LuAgS2 [I4_1md]; r2SCAN+rVV10; lowest optical phonon frequency at Γ: 9 cm-1; highest zone-centre vibrational frequency including the LO shift: 324 cm-1; average polar-mode frequency ⟨ω⟩: 25 cm-1
LiBaBr3 [Cmcm]; r2SCAN+rVV10; lowest optical phonon frequency at Γ: -49 cm-1; highest zone-centre vibrational frequency including the LO shift: 328 cm-1
BaSb2Po5 [P4/mmm]; DFT-r2SCAN; lowest optical phonon frequency at Γ: -146 cm-1; highest Γ-point phonon frequency without LO–TO splitting: 141 cm-1
HgAsS3 [P-1]; r2SCAN+rVV10; lowest optical phonon frequency at Γ: 30 cm-1; highest zone-centre vibrational frequency including the LO shift: 492 cm-1
CsHgScS3 [Cmcm]; r2SCAN+rVV10; lowest optical phonon frequency at Γ: 33 cm-1; highest zone-centre vibrational frequency including the LO shift: 344 cm-1
Sr3Zn3As4 [I-43d]; r2SCAN+rVV10; lowest optical phonon frequency at Γ: 39 cm-1; highest zone-centre vibrational frequency including the LO shift: 208 cm-1
Li2ZnBr4 [Pmn21]; r2SCAN+rVV10; lowest optical phonon frequency at Γ: 37 cm-1; highest zone-centre vibrational frequency including the LO shift: 371 cm-1; average polar-mode frequency ⟨ω⟩: 183 cm-1